SnY6Te3Se2 (C2/m) by r2SCAN+rVV10 -> elastic constant (C46) 25.0 GPa
GaZn2Zr3 (Cmmm) by r2SCAN -> elastic constant (C44) 83.9 GPa, elastic constant (C55) 85.4 GPa, elastic constant (C66) 4.1 GPa
Rb2MnP2S6 (P21/c) by r2SCAN+rVV10 -> elastic constant (C11) 79.9 GPa, elastic constant (C12) 9.0 GPa, elastic constant (C13) 9.7 GPa, elastic constant (C22) 35.5 GPa, elastic constant (C23) 15.2 GPa, elastic constant (C33) 28.1 GPa
Mg2CuAuAs2 (Pm) by r2SCAN -> elastic constant (C46) 13.2 GPa
CaPt5P (P4/mmm) by r2SCAN -> elastic constant (C11) 271 GPa, elastic constant (C12) 191 GPa, elastic constant (C13) 120 GPa, elastic constant (C33) 294 GPa, elastic constant (C44) 40.6 GPa, elastic constant (C66) 130 GPa
C6H9N3O5S (Cc) by r2SCAN+rVV10 -> elastic constant (C46) 1.2 GPa
monoclinic lanthanum cobalt manganite by r2SCAN+U -> elastic constant (C11) 287 GPa, elastic constant (C12) 122 GPa, elastic constant (C13) 134 GPa, elastic constant (C22) 235 GPa, elastic constant (C23) 98.8 GPa, elastic constant (C33) 267 GPa
AgCoSe2O8 (C2/m) by r2SCAN+U (remark: elastically unstable) -> elastic constant (C11) 75.6 GPa, elastic constant (C12) 43.3 GPa, elastic constant (C13) 32.7 GPa, elastic constant (C22) 153 GPa, elastic constant (C23) 55.3 GPa, elastic constant (C33) 82.9 GPa
SmTaO4 (P2/c) by r2SCAN -> elastic constant (C44) 70.7 GPa, elastic constant (C55) 74.7 GPa, elastic constant (C66) 74.1 GPa, elastic constant (C15) 19.2 GPa, elastic constant (C25) -10.0 GPa, elastic constant (C35) 10.8 GPa
NbMgLaCaO6 (Cm) by r2SCAN -> elastic constant (C44) 68.5 GPa, elastic constant (C55) 83.9 GPa, elastic constant (C66) 73.6 GPa, elastic constant (C15) -19.7 GPa, elastic constant (C25) -7.0 GPa, elastic constant (C35) -18.9 GPa
VZnO3F (P21/m) by r2SCAN -> elastic constant (C46) 0.6 GPa
C6H11BrN2O (P-1) by r2SCAN+rVV10 -> elastic constant (C44) 11.6 GPa, elastic constant (C55) 3.4 GPa, elastic constant (C66) 4.5 GPa, elastic constant (C14) -1.5 GPa, elastic constant (C15) 1.0 GPa, elastic constant (C16) -0.3 GPa
cubic inverse Heusler GaRhMn2 by r2SCAN (remark: elastically unstable) -> elastic constant (C11) 112 GPa, elastic constant (C12) 143 GPa, elastic constant (C44) 110 GPa
In2NiSe4 (P1) by r2SCAN+rVV10 -> elastic constant (C44) 25.0 GPa, elastic constant (C55) 22.7 GPa, elastic constant (C66) 26.6 GPa, elastic constant (C14) -1.0 GPa, elastic constant (C15) 2.9 GPa, elastic constant (C16) -1.0 GPa
ScK3Sb2 (Ibam) by r2SCAN+rVV10 -> elastic constant (C44) 8.2 GPa, elastic constant (C55) 10.1 GPa, elastic constant (C66) 9.1 GPa
CuZr2As4 (P-4m2) by r2SCAN -> elastic constant (C11) 209 GPa, elastic constant (C12) 82.5 GPa, elastic constant (C13) 82.6 GPa, elastic constant (C33) 136 GPa, elastic constant (C44) 64.2 GPa, elastic constant (C66) 75.4 GPa
Pb2B2S5 (P41212) by r2SCAN -> elastic constant (C11) 76.4 GPa, elastic constant (C12) 32.3 GPa, elastic constant (C13) 24.1 GPa, elastic constant (C33) 64.1 GPa, elastic constant (C44) 15.0 GPa, elastic constant (C66) 22.5 GPa
SnIn2AgSr (I4mm) by r2SCAN -> elastic constant (C11) 71.4 GPa, elastic constant (C12) 39.6 GPa, elastic constant (C13) 31.1 GPa, elastic constant (C33) 102 GPa, elastic constant (C44) 24.0 GPa, elastic constant (C66) 24.5 GPa
Mn3Cd2O8 (C2/m) by r2SCAN+U -> elastic constant (C11) 235 GPa, elastic constant (C12) 90.7 GPa, elastic constant (C13) 124 GPa, elastic constant (C22) 283 GPa, elastic constant (C23) 110 GPa, elastic constant (C33) 258 GPa
Nb2O5 (niobium pentoxide) (P1) by r2SCAN -> elastic constant (C24) -0.8 GPa, elastic constant (C25) 0.1 GPa, elastic constant (C26) 0.0 GPa, elastic constant (C34) -8.0 GPa, elastic constant (C35) -0.4 GPa, elastic constant (C36) 0.1 GPa
AlZnON (Pca21) by r2SCAN -> elastic constant (C44) 55.7 GPa, elastic constant (C55) 61.3 GPa, elastic constant (C66) 64.4 GPa
In5CrMg (P4/mmm) by r2SCAN -> elastic constant (C11) 60.6 GPa, elastic constant (C12) 33.0 GPa, elastic constant (C13) 47.8 GPa, elastic constant (C33) 50.2 GPa, elastic constant (C44) 11.8 GPa, elastic constant (C66) 6.0 GPa
PdY6Se3S2 (C2/m) by r2SCAN -> elastic constant (C46) -9.2 GPa
Sb (antimony) (Cmce) by r2SCAN+rVV10 -> elastic constant (C44) 4.4 GPa, elastic constant (C55) 38.7 GPa, elastic constant (C66) 10.0 GPa
chalcopyrite lithium gallium telluride by r2SCAN+rVV10 and r2SCAN -> elastic constant (C11) 44.5 GPa, elastic constant (C12) 20.5 GPa, elastic constant (C13) 27.8 GPa, elastic constant (C33) 44.3 GPa, elastic constant (C44) 21.8 GPa, elastic constant (C66) 15.2 GPa
Sr6ZnIn5 (Cmmm) by r2SCAN -> elastic constant (C44) 30.0 GPa, elastic constant (C55) 30.9 GPa, elastic constant (C66) 7.9 GPa
PdW4V5 (P4/mmm) by r2SCAN -> elastic constant (C11) 370 GPa, elastic constant (C12) 190 GPa, elastic constant (C13) 165 GPa, elastic constant (C33) 352 GPa, elastic constant (C44) 61.8 GPa, elastic constant (C66) 55.4 GPa
CdZnS2 (Cm) by r2SCAN -> elastic constant (C46) 8.1 GPa
Ir3TbB2 (P6/mmm) by r2SCAN -> elastic constant (C11) 479 GPa, elastic constant (C12) 130 GPa, elastic constant (C13) 207 GPa, elastic constant (C33) 346 GPa, elastic constant (C44) 137 GPa
Y2PdSi3 (Fmmm) by r2SCAN -> elastic constant (C11) 152 GPa, elastic constant (C12) 50.1 GPa, elastic constant (C13) 49.1 GPa, elastic constant (C22) 249 GPa, elastic constant (C23) 88.5 GPa, elastic constant (C33) 250 GPa
Cu(SeO2)2(AsF6)2 (C2) by r2SCAN -> elastic constant (C46) 1.2 GPa
NiB (Pnma) by r2SCAN -> elastic constant (C11) 380 GPa, elastic constant (C12) 207 GPa, elastic constant (C13) 203 GPa, elastic constant (C22) 437 GPa, elastic constant (C23) 182 GPa, elastic constant (C33) 479 GPa